First-principles data

Calculations on WMo3 (space group P2/m) with r2SCAN yield a lowest optical phonon frequency at Γ (imaginary shown as negative) of 138.7 1/cm.
Calculations on double perovskite Ba2CaMoO6 with PBEsol yield a lowest optical phonon frequency at Γ (imaginary shown as negative) of -90.39 1/cm.
With PBEsol, we obtain for CuAu-ordered InGaSb2 (space group P-4m2) (-1% uniaxial strain along [110]) a lowest optical phonon frequency at Γ (imaginary shown as negative) of 41.19 1/cm.
Calculations on ferroelectric sodium nitrite (-0.5% biaxial strain in the (010) plane) with PBEsol yield a lowest optical phonon frequency at Γ (imaginary shown as negative) of 129.8 1/cm.
With PBEsol, we obtain for wurtzite aluminium nitride (at 20 GPa) a lowest optical phonon frequency at Γ (imaginary shown as negative) of 234.6 1/cm, an average κ_L at room temperature of 454.4 W m-1 K-1, an in-plane (⊥ c) lattice thermal conductivity at room temperature of 454.2 W m-1 K-1, a κ_ph ∥ c at room temperature of 454.8 W m-1 K-1 and a directionally averaged lattice thermal conductivity at room temperature without isotope scattering of 455.3 W m-1 K-1. Measurements on AlN (P63mc) at ambient pressure find a thermal conductivity of 170 W/(m K) (packaging material). Measurements on AlN (wurtzite, P63mc) at ambient pressure find a thermal conductivity of 2.85 W/(cm K) (300 K, highest measured value).
With PBE, we obtain for hcp rhenium (space group P63/mmc) (at 4 GPa) a lowest optical phonon frequency at Γ (imaginary shown as negative) of 95.82 1/cm.
With PBEsol, we obtain for NaTlO2 (space group R-3m) (-3% biaxial strain in the (0001) plane) a lowest optical phonon frequency at Γ (imaginary shown as negative) of 140.7 1/cm, an average κ_L at room temperature of 6.857 W m-1 K-1, an in-plane (⊥ c) lattice thermal conductivity at room temperature of 7.955 W m-1 K-1, a κ_ph ∥ c at room temperature of 4.659 W m-1 K-1 and a directionally averaged lattice thermal conductivity at room temperature without isotope scattering of 6.868 W m-1 K-1.
Calculations on HfZrW2N4 (space group I-4m2) with PET-MAD-S 1.6 (machine-learned potential) yield a lowest optical phonon frequency at Γ (imaginary shown as negative) of -260.7 1/cm.